{"formula": "cubic RbNaGeF6", "sg": "F-43m", "xc": "HSE06", "calculated band gap [eV]": 8.62}
{"formula": "rhombohedral LiMg3ScO5", "sg": "R3m", "xc": "HSE06", "calculated band gap [eV]": 3.99}
{"formula": "Li4Fe4As3Bi", "sg": "P4mm", "case": "spins ferromagnetic", "xc": "PBEsol", "calculated band gap [eV]": 0.00}
{"formula": "Cu3TiTe2S2", "sg": "Cmm2", "xc": "r2SCAN", "calculated band gap [eV]": 0.00}